Computed values

Formula  Symmetry  Case  Method  Result
AuAgRb4Sb2  C2/m, #12  -  r2SCAN+rVV10  energy above hull (E_hull) 0.0 meV atom⁻¹; E_coh per atom 2.51 eV per atom; density 5.06 g/cc; formation energy E_f calculated with spin–orbit coupling (SOC) -0.518 eV per atom
MoPr2B2O9  P-1, #2  Mg substituting for Pr, lattice site 2i, frac. coords [0.13, 0.42, 0.31]  r2SCAN with HSE06 band edges  full width at half maximum of the emission band at 300 K for electron capture at charge 0 0.78 eV
LaSO3Cl  P21/m, #11  -  DFT (r2SCAN)  density 3.102 g/cc; ⟨dNN⟩ 1.887 Å; unit-cell edge length a 5.653 Å; b-axis lattice constant 7.241 Å; cell parameter along the c axis 6.671 Å; ∠(a, c) of the conventional cell 93.90 °
Sr2Ni4Sn3Ge  P-4m2  -  DFT (r2SCAN)  minimum nickel–germanium bond distance d_min 2.52 Å; minimum nickel–tin bond distance d_min 2.52 Å; minimum strontium–tin bond distance d_min 3.37 Å
TlRbGeS3  C2/m, #12  -  derived from DFT (r2SCAN)  band gap of the r2SCAN starting point for G0W0 2.07 eV
SnGa6Mg  Amm2, #38  -  DFT (r2SCAN)  plasma frequency ωp 8.35 eV; r.m.s. Fermi speed 11.8 ×10⁵ m/s; product of resistivity and mean free path 8.78 ×10⁻¹⁶ Ω m²; minimum unscreened plasma frequency 7.44 eV; largest principal value of ωp 8.80 eV; product of resistivity and electron mean free path along the most favourable axis 7.97 ×10⁻¹⁶ Ω m²
rhombohedral calcium uranate  -  holes in the valence band  HSE06 with spin–orbit coupling  thermoelectric power at 300 K and a carrier density of 1e+18 cm⁻³ 788 uV/K; thermoelectric power at 300 K and a carrier density of 1e+19 cm⁻³ 590 uV/K; thermoelectric power at 300 K and a carrier density of 1e+20 cm⁻³ 392 uV/K; thermoelectric power at 300 K and a carrier density of 1e+21 cm⁻³ 201 uV/K
Zr4MoIn3  P4/mmm  -  DFT (r2SCAN)  second-order elastic constant C11 149 GPa; second-order elastic constant C12 91.1 GPa; second-order elastic constant C13 92.1 GPa; second-order elastic constant C33 114 GPa; second-order elastic constant C44 59.3 GPa; second-order elastic constant C66 29.1 GPa